DFT results

ZrTiN2 (C2/m) by PET-OMAD-S (machine-learned potential) → volume of the conventional unit cell 169.6 Å³, number of formula units Z 4
AlTe (aluminum telluride) (C2/m) by r2SCAN+rVV10 → volume of the conventional unit cell 510.2 Å³, number of atoms in the cell 16
In<sub>2</sub>Ga<sub>2</sub>AlN<sub>5</sub> (indium gallium aluminum nitride) (R3m) by DFT (LDA) → volume of the conventional unit cell (hexagonal axes) 377.5 Å³, number of formula units Z 3
Co10MoWSi8 (I4/mmm) by DFT-PBEsol → unit cell volume 432.8 Å³, number of atoms in the cell 40
HfCoSi (hafnium cobalt silicide) (Pnma) by DFT-PBE → unit-cell volume (Z = 4) 173.5 Å³
RhBiSe (rhodium bismuth selenide) (P2<sub>1</sub>3) by HISS → unit cell volume 248.0 Å³, number of formula units Z 4, volume per atom 20.67 Å³
YInO3 (R3c) by DFT-r2SCAN → unit cell volume (hexagonal axes) 408.0 Å³, number of atoms in the cell 30
Al<sub>4</sub>CN<sub>2</sub>O (I-42m) by mBEEF → unit-cell volume 171.2 Å³, number of atoms in the cell 16
Ba-Sr-Al compound BaSrAl<sub>4</sub> (F-43m) by MACE-MPA-0 (machine-learned potential) → unit cell volume 589.8 Å³, number of formula units Z 4
Si<sub>2</sub>GeC (Cm) by PET-OMat-S (machine-learned potential) → unit cell volume (24 atoms) 363.9 Å³, volume per atom 15.16 Å³
Li<sub>3</sub>Ni<sub>4</sub>MnO<sub>8</sub> (lithium nickel manganese oxide) (R-3m) by DFT-r2SCAN → volume of the unit cell (hexagonal axes, Z = 3) 405.6 Å³
BaLaNb<sub>2</sub>O<sub>6</sub> (barium lanthanum niobium oxide) (P4/mmm) by optPBE-vdW → conventional cell volume 138.4 Å³, number of formula units Z 1
AlSi2C2N (Cmc21) by r2SCAN+rVV10 → volume of the unit cell (Z = 4) 248.4 Å³, volume per atom 10.35 Å³
Ca2BiH2 (I4/mmm) by DFT-r2SCAN → unit cell volume (Z = 2) 196.1 Å³, volume per atom 19.61 Å³
KCl (potassium chloride) by DFT-r2SCAN → unit cell volume 249.2 Å³, number of formula units Z 4, volume per atom 31.15 Å³
HfZr<sub>2</sub>C<sub>3</sub> (hafnium zirconium carbide) (Immm) by DFT-r2SCAN → cell volume (12 atoms) 154.6 Å³